Calculated properties

When amorphous Si<sub>26</sub>C<sub>53</sub>N<sub>14</sub>O<sub>7</sub> (at.%, ρ = 2.955 g/cm³) is calculated with r²SCAN+rVV10 (remark: a learned potential made the glass), the P is 8.6 GPa.
We ran HSE on tetragonal intermetallic TaNbWMo (I4/mmm) and found that its ΔH<sub>f</sub> is -0.1 eV per atom.
We ran HSE on a H–F defect pair (H<sub>i</sub>–F<sub>O</sub>) in β-Ga<sub>2</sub>O<sub>3</sub> (C2/m) and found that its spin magnetic moment in the +2 charge state is 0 μB and its spin magnetic moment in the 0 charge state is 0 μB.
When P63/mmc Cr2AlC(0001) on P63mc AlN(11-20) is calculated with r²SCAN+rVV10 (remark: this method failed a lab check: work of separation), the separation work is 2.93 J/m2.
When hexagonal strontium lanthanum silicide Sr<sub>2</sub>La<sub>3</sub>Si<sub>7</sub> (P-62m) is calculated with r²SCAN, the density of electronic states at ε<sub>F</sub> is 0.37 per eV per atom.
When BaScBSe4 (P21/m) is calculated with r²SCAN, the magnitude of C<sub>Q</sub>(Sc) is 16.1 MHz, the highest Sc NQR frequency is 3.17 MHz, the boron electric field gradient (V<sub>zz</sub>) is 0.27 ×10²¹ V/m², the EFG asymmetry parameter η at the B site is 0.27, the magnitude of C<sub>Q</sub>(B) is 0.264 MHz and the highest B NQR frequency is 0.133 MHz.
We ran r²SCAN+rVV10 on monoclinic MgSbF<sub>5</sub> (C2/c) and found that its crystal density is 4.13 g/cm^3, its formation energy ΔE<sub>cp</sub> relative to the most competing phases is 72 meV atom⁻¹ and its E<sub>coh</sub> is 4.31 eV per atom.
We ran r²SCAN on tetragonal lanthanum platinum oxide La<sub>2</sub>Pt<sub>2</sub>O<sub>5</sub> (P4<sub>2</sub>/m) and found that its elastic modulus c<sub>11</sub> is 216 GPa, its elastic modulus c<sub>12</sub> is 101 GPa, its elastic modulus c<sub>13</sub> is 109 GPa, its elastic modulus c<sub>33</sub> is 280 GPa, its elastic modulus c<sub>44</sub> is 54.9 GPa and its elastic modulus c<sub>66</sub> is 57.5 GPa.
We ran r²SCAN on monoclinic RbZn(HSeO<sub>3</sub>)<sub>2</sub>Br (P2/c) and found that its electron effective mass is 1.40 m0.
When an O–O defect pair (O<sub>i</sub>–O<sub>N</sub>) in β-Si<sub>3</sub>N<sub>4</sub> is calculated with PBE0 (remark: the host may rearrange around O_i(-2)), the E<sub>b</sub> (O<sub>N</sub><sup>•</sup> + O<sub>i</sub>′′ -> (O<sub>N</sub>–O<sub>i</sub>)′, energy cost of separating the pair) is 3.35 eV.
When SnSi3 (Cmcm) (-1.5% biaxial strain in the (100) plane) is calculated with HSE, the average DOS within approximately ±0.2 eV of the Fermi level is 0.143 states/eV per atom.
When IrRhSn4 (P4/mmm) is calculated with PET-OMat-S (machine-learned potential), the VRH shear modulus G is 22.56 GPa, the E<sub>Hill</sub> is 63.07 GPa, the stiffness matrix element C11 is 133.1 GPa, the stiffness matrix element C12 is 90.45 GPa, the stiffness matrix element C13 is 86.29 GPa and the stiffness matrix element C33 is 135.5 GPa.